Computed values

compound & functional & remark & hole barrier [eV] \\
\hline
AuMn on amorphous SiO2 & r²SCAN with HSE06 band edges & a learned potential made the glass; doubtful & 4.663 \\
a-Y$_{0.7}$Ta$_{0.3}$O$_{1.54}$N$_{0.17}$ on top of GaN & r²SCAN with hybrid band edges & a learned potential made the glass & 0.73 \\
amorphous Zr0.7Ta0.3O2.15 on GaN & r²SCAN with hybrid band edges & a learned potential made the glass & 1.031 \\
crystalline Ti3ScC4 on amorphous HfO2 & r²SCAN with HSE06 band edges & a learned potential made the glass; doubtful & 4.394 \\
a-Tb$_2$O$_3$ on top of GaN & r²SCAN with hybrid band edges & a learned potential made the glass; 4f levels left out & 1.09 \\
a-Nd$_{0.7}$Ti$_{0.3}$O$_{1.65}$ on top of GaN & r²SCAN with hybrid band edges & a learned potential made the glass; 4f levels left out & 0.548 \\
a-Er$_{0.6}$La$_{0.4}$O$_{1.5}$ on top of GaN & r²SCAN with hybrid band edges & a learned potential made the glass; 4f levels left out & 0.432 \\
crystalline TaN on amorphous Al2O3 with 2 O/nm² between them & r²SCAN with HSE06 band edges & a learned potential made the glass; doubtful & 2.993 \\
crystalline Hf$_3$Mo on a-ZrO$_2$, with 7 interfacial O atoms per nm² & r²SCAN with HSE06 band edges & a learned potential made the glass; doubtful & 4.307 \\
Hf$_3$Ni on a-HfO$_2$ & r²SCAN with HSE06 band edges & a learned potential made the glass; doubtful & 4.39 \\
WSi2 on Cd2SeTe(001) & r²SCAN with HSE06 band edges & this method failed a lab check: a barrier's change between two contacts on one III–V crystal; this method failed a lab check: a barrier's change between two nitrides or other such compounds on Si or Ge & 1.07 \\
amorphous Sc0.8Zr0.2O0.97N0.42 on 4H-SiC & r²SCAN with hybrid band edges & a learned potential made the glass & 1.074 \\